Simulation summary

| Crystal | Symmetry | Method | Remark | Result |
|---|---|---|---|---|
| monoclinic Al$_{2}$YSi$_{2}$ | C2/m | DFT-r2SCAN | - | unit cell volume (10 atoms) 179.3 Å³ |
| monoclinic SnSi$_{2}$Ge$_{3}$C$_{6}$ | Cm | DFT-r2SCAN | - | cell volume 288.9 Å³; number of atoms in the cell 24 |
| hexagonal Nb$_{3}$NiSe$_{6}$ | P6$_{3}$22 | DFT-r2SCAN | - | volume of the unit cell (20 atoms) 398.4 Å³ |
| rhombohedral CuAgF$_{6}$ | R-3 | DFT-r2SCAN | - | conventional cell volume (hexagonal axes) 299.3 Å³; number of formula units Z 3 |
| B-Ta$_{2}$O$_{5}$ | C2/c | DFT-PBEsol | - | unit cell volume (Z = 4) 336.0 Å³; volume per atom 12.00 Å³ |
| triclinic ordered Li$_{2}$Si$_{1.5}$Ge$_{0.5}$O$_{5}$ | P1 | DFT (LDA) | - | conventional cell volume 202.8 Å³; number of atoms in the cell 18 |
| TiSn2Se6 | C2/m | SCAN+rVV10 | - | volume of the conventional unit cell 455.1 Å³; number of formula units Z 2 |
| monoclinic ordered Rb$_{0.5}$Cs$_{0.5}$IO$_{3}$ | Pm | SevenNet-0 (machine-learned potential) | - | unit cell volume (10 atoms) 208.6 Å³; volume per atom 20.86 Å³ |
| rhombohedral Hg$_{3}$CdSeTe$_{3}$ | R3m | Stillinger-Weber (force field) | - | unit-cell volume (hexagonal axes) 774.4 Å³; number of formula units Z 3 |
| cubic YLiK$_{2}$F$_{6}$ | Fm-3m | DFT-r2SCAN | - | unit cell volume 588.4 Å³; number of formula units Z 4; volume per atom 14.71 Å³ |
| trigonal VYCsCl$_{6}$ | P312 | r2SCAN+U+rVV10 | - | unit cell volume (9 atoms) 295.5 Å³; volume per atom 32.83 Å³ |
| Nb5ZnSi2 | I4/mcm | DFT-r2SCAN | - | conventional cell volume (Z = 4) 521.9 Å³ |
| Na2SnOsO6 | P21/c | r2SCANh | - | volume of the conventional unit cell 224.8 Å³; number of atoms in the cell 20; volume per atom 11.24 Å³ |
| ScRh2B2 | Fddd | DFT-r2SCAN | - | volume of the conventional unit cell 539.2 Å³; number of formula units Z 8 |
| monoclinic WCa$_{2}$N$_{2}$ | C2/m | SevenNet-0 (machine-learned potential) | - | unit cell volume (Z = 4) 336.0 Å³ |
| monoclinic Fe$_{2}$P$_{3}$O$_{10}$ | P2$_{1}$/m | r2SCAN+U | - | unit-cell volume (Z = 2) 348.6 Å³; volume per atom 11.62 Å³ |
| rhombohedral V$_{3}$HfC$_{3}$Si | R3m | DFT-r2SCAN | - | unit cell volume (hexagonal axes, Z = 3) 268.3 Å³ |
| orthorhombic RhTaGe | Pnma | DFT-r2SCAN | - | volume of the conventional unit cell (12 atoms) 182.9 Å³ |
| rhombohedral AgAsSe$_{2}$ | R-3m | HSE06+D3 | - | volume of the conventional unit cell (hexagonal axes, 12 atoms) 244.0 Å³ |
| rhombohedral Sn$_{3}$S$_{5}$Se | R3 | rVV10 | - | cell volume V (hexagonal axes, Z = 3) 653.0 Å³; volume per atom 24.18 Å³ |
| monoclinic ordered Si$_{2.5}$Ge$_{0.5}$N$_{4}$ | Pm | PET-MAD-S 1.6 (machine-learned potential) | - | volume of the unit cell 149.8 Å³; number of atoms in the cell 14 |
| monoclinic ZrI$_{4}$ | C2/c | PET-OMAD-S+D3(BJ) (machine-learned potential) | - | cell volume V (Z = 4) 698.4 Å³ |
| monoclinic PtSSe | Pm | HSE06+D3 | - | conventional cell volume (Z = 4) 236.9 Å³ |
| rhombohedral Ru$_{6}$Rh | R-3m | r2SCAN+rVV10 | - | unit-cell volume (hexagonal axes) 282.7 Å³; number of formula units Z 3 |
| tetragonal Al$_{2}$Co$_{3}$Nb | P4/mmm | DFT-r2SCAN | - | conventional cell volume (6 atoms) 72.76 Å³; volume per atom 12.13 Å³ |
| Sc2BAlN4 | R3m | PET-MAD-S 1.6 (machine-learned potential) | - | unit cell volume (hexagonal axes, Z = 3) 219.1 Å³ |
| Au2Al2Se3Te | C2 | SevenNet-0+D3(BJ) (machine-learned potential) | doubtful: it relaxed to a cell whose proportions differ from the given one's by over 8% | unit cell volume 384.1 Å³; number of formula units Z 2 |
| tetragonal Hf$_{4}$NaN$_{5}$ | I4/m | DFT-r2SCAN | - | cell volume 231.2 Å³; number of formula units Z 2 |
| hexagonal Pb$_{2}$Mo | P6$_{2}$22 | DFT (LDA) | - | unit cell volume 189.2 Å³; number of atoms in the cell 9 |
| LaNiN | P42/mmc | BEEF-vdW | - | volume of the unit cell 101.2 Å³; number of formula units Z 2 |
| MnCrF5 | C2/c | r2SCAN+U | - | volume of the conventional unit cell (Z = 4) 362.0 Å³; volume per atom 12.93 Å³ |
| hexagonal MgBaAsH | P6$_{3}$mc | DFT-r2SCAN | - | unit cell volume (8 atoms) 195.4 Å³ |